DFT results

Crystal	Symmetry	System	Functional	Remark	Result	lab value
UIr₂Ge₂	I4/mmm	-	GGA-PBEsol	not the ground state	wavenumber of the lowest-lying optical phonon at the Brillouin zone centre (negative if imaginary) 91.11 cm^-1	-
triiron aluminide	Pm-3n	-	r²SCAN	-	magnetic moment per atom 1.82 μB/atom	Fe3Al (Fm-3m): saturation moment per atom = 1.3 μB
Hf₄Ta₂Al₃C₃	C2/c	-	r²SCAN	-	DOS at the Fermi level (SOC included) 0.28 per eV per atom; cohesive energy per atom with spin-orbit coupling (SOC) 6.80 eV per atom	-
Na₂In₂SnSe₆	C2/m	119Sn Mössbauer spectrum	r²SCAN+rVV10	-	chemical isomer shift of tin relative to SnO₂ or CaSnO₃ 1.33 mm/s; Sn quadrupole splitting 0.42 mm/s; principal EFG component V_zz at the Sn site -5.07 ×10²¹ V/m²; EFG asymmetry parameter η at the Sn site 0.03	-